When Tl2AuPSe4 (space group P21/m) is calculated with r2SCAN+rVV10, the cell volume V is 434.1 Å³ and the number of formula units Z is 2.
When Ca3Ag5Ga6 (space group Immm) is calculated with r²SCAN, the cell volume V (28 atoms) is 561.7 Å³ and the volume per atom is 20.06 Å³.